1. K6Cl5F (C2/m): r2SCAN+rVV10 K 3p electron count per atom (filled states) 6.0, centroid of the occupied K 3p PDOS (E_VBM = 0) -10.85 eV, Cl 3p electron count per atom (filled states) 5.8, centroid of the occupied Cl 3p PDOS (E_VBM = 0) -0.49 eV, F 2p electron count per atom (filled states) 5.8, centroid of the occupied F 2p PDOS (E_VBM = 0) -0.95 eV
2. titanium tin antimonide Ti4SnSb2 (I-42d): r²SCAN Ti 3d electron count per atom (filled states) 3.0, band center ε_3d − EF of occupied Ti states -1.75 eV, Sn 5s electron count per atom (filled states) 1.4, band center ε_5s − EF of occupied Sn states -8.10 eV, Sn 5p electron count per atom (filled states) 3.2, band center ε_5p − EF of occupied Sn states -2.86 eV
3. potassium copper zirconium telluride K2Cu2ZrTe4 (C222): r2SCAN+rVV10 K 3p electron count per atom (filled states) 6.0, centroid of the occupied K 3p PDOS (E_VBM = 0) -14.58 eV, Cu 3d electron count per atom (filled states) 9.8, centroid of the occupied Cu 3d PDOS (E_VBM = 0) -2.28 eV, Zr 4d electron count per atom (filled states) 3.1, centroid of the occupied Zr 4d PDOS (E_VBM = 0) -2.39 eV
4. Ba3La2Cr2Ti3O15 (Cmmm): r2SCAN+U Cr 3d electron count per atom (filled states) 4.1, centroid of the occupied Cr 3d PDOS (E_VBM = 0) -2.30 eV, Ti 3d electron count per atom (filled states) 1.9, centroid of the occupied Ti 3d PDOS (E_VBM = 0) -3.98 eV, O 2p electron count per atom (filled states) 5.0, centroid of the occupied O 2p PDOS (E_VBM = 0) -3.01 eV
5. In-Sn-Bi compound In12Sn6Bi (R-3m): r²SCAN In 5s electron count per atom (filled states) 1.3, band center ε_5s − EF of occupied In states -4.78 eV, In 5p electron count per atom (filled states) 1.7, Sn 5s electron count per atom (filled states) 1.5, band center ε_5s − EF of occupied Sn states -6.70 eV, Sn 5p electron count per atom (filled states) 2.4
6. NbSeSBr2 (P-1): r2SCAN+rVV10 Nb 4d electron count per atom (filled states) 4.0, Se 4p electron count per atom (filled states) 4.0, centroid of the occupied Se 4p PDOS (E_VBM = 0) -3.63 eV, S 3p electron count per atom (filled states) 4.1, centroid of the occupied S 3p PDOS (E_VBM = 0) -3.99 eV, Br 4p electron count per atom (filled states) 5.3
7. strontium gallium antimonide Sr3Ga2Sb4 (C2/c): r2SCAN+rVV10 Ga 4s electron count per atom (filled states) 1.1, centroid of the occupied Ga 4s PDOS (E_VBM = 0) -7.26 eV, Ga 4p electron count per atom (filled states) 2.1, Sb 5s electron count per atom (filled states) 1.6, centroid of the occupied Sb 5s PDOS (E_VBM = 0) -9.26 eV, Sb 5p electron count per atom (filled states) 4.2
8. Sc2Pd3Al (P-3m1): r²SCAN Sc 3d electron count per atom (filled states) 1.7, band center ε_3d − EF of occupied Sc states -2.66 eV, Pd 4d electron count per atom (filled states) 9.3, band center ε_4d − EF of occupied Pd states -3.73 eV, Al 3p electron count per atom (filled states) 2.5, band center ε_3p − EF of occupied Al states -3.09 eV